DFT results

Within r2SCAN, corrected for spin-orbit coupling, hexagonal ReB4 (space group P63/mmc) is found to have a ΔHf of -0.2 eV atom⁻¹.
orthorhombic MnTmKTe3 (space group Cmcm) was studied in r2SCAN+rVV10, where its ΔHf equals -1.3 eV atom⁻¹.
Within HSE06, tetragonal Al2RhRu2Mo (space group P4mm) is found to have a ΔHf of -0.7 eV atom⁻¹.
Within r2SCAN, rhombohedral Rh3Ba2Ge (space group R-3m) is found to have a ΔHf of -0.4 eV atom⁻¹.
Within r2SCAN, SnTaO3 (space group C2) is found to have a ΔHf of -2.4 eV atom⁻¹.
RbZnPuF6 (space group Imma) was studied in r2SCAN, where its ΔHf equals -3.3 eV atom⁻¹.
Within r2SCAN, Cu2CoGeSe4 (space group I-42m) is found to have a ΔHf of -0.3 eV atom⁻¹.
Within PBEsol, tetragonal Cu3AsTe4 (space group I-42m) is found to have a ΔHf of 0.0 eV atom⁻¹.
monoclinic ordered ZrPtSn0.25Ge0.25Si0.5 (space group Pm) was studied in HSE06, where its ΔHf equals -1.2 eV atom⁻¹.
Within LDA, monoclinic ordered YAl0.5Ga0.5O3 (space group P21/c) (remark: doubtful: it includes the strain energy of another functional's geometry) is found to have a ΔHf of -3.4 eV atom⁻¹.
tetragonal ZnRu2Ti3 (space group P4/mmm) was studied in PBEsol, where its ΔHf equals -0.6 eV atom⁻¹.
tetragonal CuHfSi (space group I4/mmm) was studied in r2SCAN, where its ΔHf equals -0.6 eV atom⁻¹.
Within HSE06, hexagonal ZnCuAgY3Mg3 (space group P-6) (remark: doubtful: it includes the strain energy of another functional's geometry) is found to have a ΔHf of -0.3 eV atom⁻¹.
hexagonal Rh3GdB2 (space group P6/mmm) was studied in r2SCAN, where its ΔHf equals -0.7 eV atom⁻¹.
Within vdW-DF2, triclinic H2InI5 (space group P1) is found to have a ΔHf of -0.4 eV atom⁻¹.
Within r2SCAN+rVV10, orthorhombic GaCdSbS (space group Pmn21) is found to have a ΔHf of -0.5 eV atom⁻¹.
Within r2SCAN, tetragonal VP2 (space group I4/mcm) is found to have a ΔHf of -0.5 eV atom⁻¹.
monoclinic GaZn6AgBa2 (space group C2/m) was studied in r2SCAN, where its ΔHf equals -0.2 eV atom⁻¹.
Within r2SCAN, orthorhombic Sn8CoLa4 (space group Pmm2) is found to have a ΔHf of -0.7 eV atom⁻¹.
Within r2SCAN+rVV10, trigonal Bi2Cs3Br9 is found to have a ΔHf of -1.4 eV atom⁻¹.
trigonal PdTlIO6 (space group P312) was studied in r2SCAN, where its ΔHf equals -0.5 eV atom⁻¹.
trigonal Ce2BaSe3 (space group P-3m1) was studied in r2SCAN+rVV10, where its ΔHf equals -2.2 eV atom⁻¹.
Within r2SCAN, cubic Mg3NF3 (space group Pm-3m) is found to have a ΔHf of -2.8 eV atom⁻¹.
tetragonal Au6MnGe (space group I4/mmm) was studied in r2SCAN, where its ΔHf equals 0.0 eV atom⁻¹.
monoclinic BaH4O2Br2 (space group C2/m) was studied in PBEsol, where its ΔHf equals -1.5 eV atom⁻¹. Measurements on BaH4O2Br2 (monoclinic, C2/c) find a formation enthalpy of -1365 kJ/mol, or -1.572 eV/atom (298 K).
monoclinic Fe5O3F7 (space group C2) was studied in r2SCAN+U, where its ΔHf equals -2.2 eV atom⁻¹.
monoclinic TaZrHf2N4 (space group P2/m) was studied in r2SCAN, where its ΔHf equals -1.7 eV atom⁻¹.
Within r2SCAN, Li3GaGeO5 (space group Pna21) is found to have a ΔHf of -2.2 eV atom⁻¹.
Within r2SCAN, MnNiPdAu (space group I-4m2) is found to have a ΔHf of -0.2 eV atom⁻¹.
monoclinic MgAg2GeSe3Te (space group Cm) was studied in r2SCAN, where its ΔHf equals -0.5 eV atom⁻¹.
tetragonal Ga4Zn3PdY2 (space group P-4m2) was studied in r2SCAN, where its ΔHf equals -0.6 eV atom⁻¹.
Within r2SCAN+rVV10, monoclinic CdSb2S4 (space group C2/m) is found to have a ΔHf of -0.4 eV atom⁻¹.